Crystal & Symmetry & Method & Magnetic moment [μB per formula unit] \\
\hline
CoFe & P21/m & DFT-PBEsol & 4.31 \\
cubic Ba$_{2}$BiNbO$_{6}$ & Fm$\bar{3}$m & DFT (r2SCAN) & 0.00 \\